First-principles data

Within r²SCAN+rVV10, a 2D slab of In₂Ca₂S₅ (two layers, parallel, S over S) is found to have an interlayer binding energy of the bilayer of 0.128 J/m².
A sheet of CdBr2 (two layers, parallel, Br over Br) was studied in r²SCAN+D3(BJ), where its interlayer binding energy of the bilayer equals 0.117 J/m².